Simulation summary

With HSE, we obtain for orthorhombic YCoSn2 in Cmcm a lowest optical phonon at the zone centre (negative if imaginary) of 76.31 cm⁻¹.
With GGA-PBEsol, we obtain for La8AgCu2 in C2/m a bulk modulus of 37 GPa.
With r²SCAN, we obtain for SrGa2Ge2 in P-3m1 a resistivity times mean free path along worst axis of 78.9 ×10⁻¹⁶ Ω m².
With r2SCAN+rVV10, we obtain for monoclinic AsPSe4 in C2/c an energy above hull of 112 meV/atom, a cohesive energy of 2.88 eV/atom and a density of 3.96 g/cm³.
Calculations on Co2Si in Pnma with r²SCAN yield a unscreened plasma energy of free electrons of 3.06 eV, a sunlight absorbed by an opaque piece of 42 %, a daylight through a 10 nm film of 23 % and a mean interband ε2 from 800 to 2500 nm of 41.
With r2SCAN+rVV10, we obtain for amorphous (HfO2)0.38(BaO)0.37(ZrO2)0.25 (remark: a learned potential made the glass) an electronic dielectric constant of 3.83 and a static dielectric constant of 17.5.
Calculations on InGaAl2BP5 in Cm with PET-OMAD-S (machine-learned potential) yield a volume of 19.1 Å³ per atom.
With r2SCAN+SOC, we obtain for rhombohedral ScInS2 in R3m a valence spin splitting of 0.00 meV and a conduction spin splitting of 0.00 meV.